[r2SCAN+rVV10] Ca2In2As2Te (P63/mmc, No. 194): cell volume (14 atoms) = 390.5 Å³, volume per atom = 27.89 Å³
[PBEsol] molybdenum chromium aluminum silicide (MoCrAl3Si) (Pc, No. 7): unit-cell volume (Z = 2) = 167.0 Å³
[r2SCAN] manganese vanadium nitride (MnVN) (P4/nmm, No. 129): volume of the unit cell = 61.62 Å³, number of formula units Z = 2
[PET-OMat-S (machine-learned potential)] calcium cadmium mercury germanide (Ca4CdHg3Ge4) (I-42m, No. 121): unit cell volume = 590.0 Å³, number of formula units Z = 2, volume per atom = 24.58 Å³